compound, symmetry, theory, result
alpha-Zr, P6_3/mmc, LDA, volume of the unit cell 43.32 Å³; number of atoms in the cell 2
BaIr, R-3m, r²SCAN+rVV10, "unit-cell volume (hexagonal axes, 12 atoms) 426.6 Å³"
In5Ga2P3Bi4, R3m, r²SCAN, "unit cell volume (hexagonal axes, Z = 3) 1305 Å³; volume per atom 31.08 Å³"
In3AlP2Sb2, P-4m2, HSE06, volume of the conventional unit cell 227.1 Å³; number of atoms in the cell 8
HfPtNiZn, F-43m, SOGGA, volume of the conventional unit cell (16 atoms) 234.6 Å³
InGa2B2P5, I-4m2, PBEsol, unit-cell volume 344.0 Å³; number of atoms in the cell 20
Hf2TiO6, I4/mmm, PET-OMAD-S (machine-learned potential), volume of the unit cell (Z = 2) 182.3 Å³; volume per atom 10.13 Å³
PbTa2O6, C2/c, r²SCAN, volume of the unit cell (Z = 4) 474.1 Å³; volume per atom 13.17 Å³